First-principles data

At the DFT-HSE06 level, Li2AcSbS4 [C2] shows a total magnetic moment per atom of 0.0 μB/atom.